chromium zirconium tantalum carbide (CrZrTaC3) in Imm2, #44 | DFT-r2SCAN | average volume per atom 11 Å3/atom
Y2MgN in P63/mmc | DFT-r2SCAN | second-order elastic constant C11 149 GPa | second-order elastic constant C12 40.5 GPa | second-order elastic constant C13 22.4 GPa | second-order elastic constant C33 123 GPa | second-order elastic constant C44 17.0 GPa
yttrium vanadium oxide (YVO3) in C2/c, #15 | r²SCAN+U | bulk modulus 183 GPa
SnNb3Se6 in P6322 | DFT-r2SCAN | colour parameter L* 68 | color coordinate a* 2 | CIELAB b* (+ yellow, − blue) -5 | C*_ab 5